Computed values

Q: What does DFT (r2SCAN) give for Al4 Co1 Ir1 Ni2 in R-3m?
A: The E_hull is 32 meV atom⁻¹, the E_coh is 5.15 eV atom⁻¹, the Fermi-level density of states is 0.36 per eV per atom, the γ_bare is 6.72 mJ/(mol K²), the calculated density is 8.05 g/cm3 and the energy of formation including the spin-orbit interaction is -0.707 eV atom⁻¹.

Task: estimate the r2SCAN+rVV10 result for In2 Pd3 Pt1 Te6 in P-3m1.
Answer: E_hull 17 meV atom⁻¹, E_coh 3.74 eV atom⁻¹, Fermi-level density of states 0.32 per eV per atom, γ_bare 9.1 mJ/(mol K²), calculated density 8.45 g/cm3 and energy of formation including the spin-orbit interaction -0.408 eV atom⁻¹

Task: estimate the DFT (r2SCAN) result for Au1 La4 Pd1 in P4/mcc.
Answer: E_hull 47 meV atom⁻¹, E_coh 4.44 eV atom⁻¹, Fermi-level density of states 0.65 per eV per atom, γ_bare 9.24 mJ/(mol K²), calculated density 7.85 g/cm3 and energy of formation including the spin-orbit interaction -0.568 eV atom⁻¹

Task: estimate the r2SCAN+D4, harmonic, at constant volume result for ThTe2 in P-3m1.
Answer: harmonic vibrational heat capacity at 298 K calculated with r2SCAN 73.5 J/(mol K)

Task: estimate the DFT (r2SCAN) result for CrRu5Al4 in P4/mmm.
Answer: E_hull 9 meV atom⁻¹, E_coh 5.51 eV atom⁻¹, Fermi-level density of states 0.62 per eV per atom, γ_bare 14.7 mJ/(mol K²) and calculated density 8.37 g/cm3

Task: estimate the DFT (r2SCAN) result for Si2 Te1 Zr5 in I4/mcm.
Answer: E_hull 0.0 meV atom⁻¹, E_coh 5.92 eV atom⁻¹, Fermi-level density of states 0.65 per eV per atom, γ_bare 12.32 mJ/(mol K²), calculated density 6.62 g/cm3 and energy of formation including the spin-orbit interaction -0.910 eV atom⁻¹

Task: estimate the DFT (r2SCAN) result for La2 N3 V2 in C2/m.
Answer: E_hull 75 meV atom⁻¹, E_coh 5.78 eV atom⁻¹, Fermi-level density of states 0.49 per eV per atom, γ_bare 8.05 mJ/(mol K²) and calculated density 6.81 g/cm3

Q: What does DFT (r2SCAN) give for Li2PdPb in F-43m?
A: The E_hull is 0.0 meV atom⁻¹, the E_coh is 2.98 eV atom⁻¹, the Fermi-level density of states is 0.33 per eV per atom, the γ_bare is 3.12 mJ/(mol K²), the calculated density is 8.02 g/cm3 and the energy of formation including the spin-orbit interaction is -0.465 eV atom⁻¹.

Task: estimate the r2SCAN, harmonic, at constant volume result for S2 Sc2 Te1 in Immm.
Answer: harmonic vibrational heat capacity at 298 K calculated with r2SCAN 114.5 J/(mol K)

Q: What does PBEsol+DMFT give for ordered Hf0.5Zr0.5TiMnRu in P-4m2?
A: The Sommerfeld coefficient γ is 13.268 mJ/(mol K²).

Task: estimate the DFT (r2SCAN) result for La2MgIrO6 in P21/c.
Answer: constant-volume heat capacity at 50 K 36 J/(mol K), constant-volume heat capacity at 100 K 89 J/(mol K), constant-volume heat capacity at 200 K 163 J/(mol K), constant-volume heat capacity at 298 K 200 J/(mol K), constant-volume heat capacity at 600 K 235 J/(mol K) and constant-volume heat capacity at 1000 K 244 J/(mol K)

Task: estimate the DFT (r2SCAN) result for Ba4AlGe3 in Pmm2.
Answer: E_hull 33 meV atom⁻¹, E_coh 3.54 eV atom⁻¹, Fermi-level density of states 0.28 per eV per atom, γ_bare 5.28 mJ/(mol K²) and calculated density 4.82 g/cm3

Task: estimate the DFT (r2SCAN) result for ordered In0.25Ga0.75 in Cmcm.
Answer: E_hull 75 meV atom⁻¹, E_coh 2.65 eV atom⁻¹, Fermi-level density of states 0.34 per eV per atom, γ_bare 0.81 mJ/(mol K²) and calculated density 6.60 g/cm3

Q: What does first-order quasi-harmonic phonons in HSE06 (with r2SCAN's k-mesh correction) give for Al2 In1 N3 in Cmc2_1?
A: The Reuss bound on the bulk modulus at room temperature calculated with the HSE06 hybrid functional is 183.4 GPa, the mean linear thermal expansion coefficient from 300 to 1000 K calculated with HSE06 is 5.0 10⁻⁶/K, the average linear thermal expansion coefficient at room temperature (HSE06) is 3.3 10⁻⁶/K, the HSE06 Grüneisen parameter γ at room temperature is 0.80, the isobaric molar heat capacity at room temperature using the HSE06 hybrid functional is 99.0 J/(mol K) and the HSE06-calculated thermal pressure slope α_V·K_T at room temperature is 1.85 MPa/K.

Task: estimate the DFT (r2SCAN) result for Ag1 Fe1 Zn2 in P4/mmm.
Answer: E_hull 52 meV atom⁻¹, E_coh 2.61 eV atom⁻¹, Fermi-level density of states 0.40 per eV per atom, γ_bare 3.76 mJ/(mol K²) and calculated density 8.66 g/cm3

Task: estimate the DFT (r2SCAN) result for In1 Sb1 Ti6 in Amm2.
Answer: E_hull 4 meV atom⁻¹, E_coh 4.45 eV atom⁻¹, Fermi-level density of states 0.59 per eV per atom, γ_bare 11.04 mJ/(mol K²), calculated density 6.05 g/cm3 and energy of formation including the spin-orbit interaction -0.317 eV atom⁻¹

Q: What does DFT (r2SCAN) give for Cu1 Mn2 Rh1 in Pmm2?
A: The E_hull is 119 meV atom⁻¹, the E_coh is 4.16 eV atom⁻¹, the Fermi-level density of states is 0.40 per eV per atom, the γ_bare is 3.72 mJ/(mol K²) and the calculated density is 8.51 g/cm3.

Q: What does DFT (r2SCAN) give for the Ag9In4-based alloy with site fractions of 4/36 Zn on the Ag sublattice and 3/16 Sb on the In sublattice (remark: it fails the test of stability)?
A: The excess volume relative to the pure elements is -5.59 %, the heat of formation (ΔH_form) is -0.0112 eV/atom and the energy relative to competing phases is 0.057 eV/atom.

Q: What does DFT (r2SCAN) give for Mg3Ni4Sn2 in P-3m1?
A: The E_hull is 65 meV atom⁻¹, the E_coh is 3.55 eV atom⁻¹, the Fermi-level density of states is 0.42 per eV per atom, the γ_bare is 8.91 mJ/(mol K²), the calculated density is 6.77 g/cm3 and the energy of formation including the spin-orbit interaction is -0.185 eV atom⁻¹.

Q: What does DFT (r2SCAN) give for Al1 Cu1 Zn1 in P2_1/m?
A: The E_hull is 68 meV atom⁻¹, the E_coh is 3.09 eV atom⁻¹, the Fermi-level density of states is 0.13 per eV per atom, the γ_bare is 0.93 mJ/(mol K²) and the calculated density is 6.44 g/cm3.

Q: What does DFT (r2SCAN) give for Pt1 Se3 Y4 in Cmmm?
A: The E_hull is 29 meV atom⁻¹, the E_coh is 5.58 eV atom⁻¹, the Fermi-level density of states is 0.51 per eV per atom, the γ_bare is 9.60 mJ/(mol K²), the calculated density is 6.68 g/cm3 and the energy of formation including the spin-orbit interaction is -1.863 eV atom⁻¹.

Task: estimate the DFT (r2SCAN) result for Ga4 Pd1 Pt1 Y2 in Amm2.
Answer: E_hull 2 meV atom⁻¹, E_coh 4.61 eV atom⁻¹, Fermi-level density of states 0.36 per eV per atom, γ_bare 6.88 mJ/(mol K²), calculated density 8.60 g/cm3 and energy of formation including the spin-orbit interaction -0.931 eV atom⁻¹

Q: What does DFT (r2SCAN) give for Y3Sc2Sn3 in P63/mcm?
A: The E_hull is 0.0 meV atom⁻¹, the E_coh is 4.61 eV atom⁻¹, the Fermi-level density of states is 0.49 per eV per atom, the γ_bare is 9.36 mJ/(mol K²), the calculated density is 5.63 g/cm3 and the energy of formation including the spin-orbit interaction is -0.839 eV atom⁻¹.

Task: estimate the PBEsol+DMFT result for Pt1 Si3 Ti4 in Cmmm.
Answer: Sommerfeld coefficient γ 16.208 mJ/(mol K²)

Q: What does PET-OMAD-S (machine-learned potential) give for IrBiTe in P213?
A: The lowest ω_opt(Γ) (< 0 if imaginary) is 70.38 cm⁻¹, the mean linear thermal expansivity at room temperature is 8.147 10⁻⁶/K, the Grüneisen parameter at room temperature is 1.636, the C_P(T = 300 K) is 73.08 J/(mol K) and the standard entropy at 298.15 K is 115.98 J/(mol K).

Q: What does PET-OMAD-S (machine-learned potential) give for Ba2SrAl2As4 in C2/m?
A: The lowest ω_opt(Γ) (< 0 if imaginary) is 56.59 cm⁻¹, the mean linear thermal expansivity at room temperature is 12.31 10⁻⁶/K, the Grüneisen parameter at room temperature is 1.003, the C_P(T = 300 K) is 215.37 J/(mol K) and the standard entropy at 298.15 K is 342.27 J/(mol K).

Q: What does r2SCAN, harmonic give for SnGe in F-43m?
A: The r2SCAN vibrational entropy at 298 K is 74.6 J/(mol K), the r2SCAN frequency of the highest-lying Γ phonon before the LO-TO correction is 236 cm⁻¹, the frequency of the most unstable phonon mode from r2SCAN (negative, or 0 if all modes are stable) is 0 cm⁻¹, the lowest zone-centre optical mode frequency calculated with r2SCAN (negative if imaginary) is 236 cm⁻¹, the mean phonon wavenumber at the r²SCAN level is 152 cm⁻¹ and the zero-point vibrational energy (ZPVE) from the r2SCAN meta-GGA is 28.2 meV atom⁻¹.

Q: What does PBEsol+DMFT give for Co7 Ir1 Ti8 in I4/mmm (at 16 GPa)?
A: The Sommerfeld coefficient γ is 72.42 mJ/(mol K²).

Q: What does PBEsol+DMFT give for Nb2 O6 Ta1 in P4_2/mnm?
A: The Sommerfeld coefficient γ is 8.586 mJ/(mol K²).

Task: estimate the PBEsol+DMFT result for ordered Zr0.5Ti0.5Te2 in P2/m.
Answer: Sommerfeld coefficient γ 2.676 mJ/(mol K²)

Q: What does DFT (r2SCAN) give for Fe1 Hf2 Ir1 in Fm-3m?
A: The E_hull is 16 meV atom⁻¹, the E_coh is 6.78 eV atom⁻¹, the Fermi-level density of states is 0.36 per eV per atom, the γ_bare is 3.36 mJ/(mol K²), the calculated density is 15.04 g/cm3 and the energy of formation including the spin-orbit interaction is -0.663 eV atom⁻¹.

Task: estimate the DFT (r2SCAN) result for Ba6 N6 O1 Ru2 in R-3.
Answer: constant-volume heat capacity at 50 K 125 J/(mol K), constant-volume heat capacity at 100 K 224 J/(mol K), constant-volume heat capacity at 200 K 302 J/(mol K), constant-volume heat capacity at 298 K 332 J/(mol K), constant-volume heat capacity at 600 K 362 J/(mol K) and constant-volume heat capacity at 1000 K 369 J/(mol K)